Computed values

[r²SCAN] hexagonal ZrNiPd2 (#194): cell volume V = 360.5 Å³, number of atoms in the cell = 24
[PET-OMAD-S (machine-learned potential)] GeSb2Te4 (I-4m2): cell volume V = 427.8 Å³, number of atoms in the cell = 14, volume per atom = 30.56 Å³